Calculated properties

crystal & symmetry & theory & daylight through a 10 nm film [%] & width of hyperbolic range [eV] & mean interband ε2 from 800 to 2500 nm \\
\hline
La$_2$NS & R$\bar{3}$m, #166 & r2SCAN meta-GGA & 90 & 0.00 & 11 \\
Ca$_2$Y$_3$Se$_6$ & C2/m, #12 & r2SCAN+rVV10 & 91 & 0.02 & 0.05 \\
Fr2YbF4 & I4/mmm & r2SCAN meta-GGA & 97 & 0.00 & 0.25 \\
CaCuSb2 & P4/nmm & r2SCAN meta-GGA & 63 & 0.06 & 23 \\
CaY2Se3 & Immm & r2SCAN meta-GGA & 86 & 0.00 & 9.8 \\
Cs$_2$BiTe$_3$ & Cmcm, #63 & r2SCAN+rVV10 & 69 & 0.73 & 2.1 \\
BaTaTeO6 & P-31c & r2SCAN meta-GGA & 87 & 0.61 & 0.00 \\
LiSn2SeS3 & R-3m & r2SCAN meta-GGA & 77 & 0.00 & 1.3 \\
Ba$_8$Pt$_3$Cu & R$\bar{3}$m, #166 & r2SCAN+rVV10 & 54 & 0.00 & 19 \\
BaSrBiO$_4$ & I4mm, #107 & r2SCAN meta-GGA & 96 & 1.31 & 0.00 \\
CaHf$_3$Zr$_2$N$_6$ & C2/m, #12 & r2SCAN meta-GGA & 64 & 0.20 & 40 \\
La$_2$AuO$_4$ & I4/mmm, #139 & r2SCAN meta-GGA & 97 & 1.64 & 0.00 \\
Rb$_3$Cu$_2$F$_6$ & I4/mmm, #139 & r2SCAN+U & 99 & 0.69 & 0.00 \\
BaN$_4$ & P$\bar{1}$, #2 & r2SCAN meta-GGA & 78 & 0.70 & 17 \\
Ca$_2$NiGa & R3m, #160 & r2SCAN+rVV10 & 47 & 0.00 & 18 \\
Y$_8$PSe$_4$S$_3$ & R$\bar{3}$m, #166 & r2SCAN meta-GGA & 67 & 0.43 & 20 \\